Simulation summary

compound  method  result
FeB(110) [Pnma] on top of Bi2O2S(011) [Pnnm]  r2SCAN+rVV10  shortest distance across 1.33 Å; interface dipole 1.73 eV
Pt2Si(100) [I4/mmm] on top of Ge(100) [Fd-3m], coincidence cell 3  r2SCAN+rVV10  shortest distance across 2.45 Å; interface dipole 0.520 eV
Ti2GaN(0001) [P63/mmc] on top of Li2S(111) [Fm-3m]  r2SCAN+rVV10  shortest distance across 2.51 Å; interface dipole 3.18 eV
VRh3(110) [Pm-3m] on top of La2Si2O7(011) [P21/c]  r2SCAN+rVV10  shortest distance across 1.90 Å; interface dipole 3.01 eV
AcH2(110) [Fm-3m] on top of KZnF3(110) [Pm-3m]  r2SCAN+rVV10  shortest distance across 2.44 Å; interface dipole -1.56 eV
Aem2 Ta3S2(010) on P63mc AlN(11-20)  r2SCAN+rVV10  shortest distance across 2.56 Å; interface dipole -0.186 eV
Pm-3m TiRu(100) on P63mc AlN(10-10), fit 2  r2SCAN+rVV10  shortest distance across 2.12 Å; interface dipole -0.389 eV
Sr3P4(100) [Fdd2] on top of ThOTe(001) [P4/nmm]  r2SCAN+rVV10  shortest distance across 2.52 Å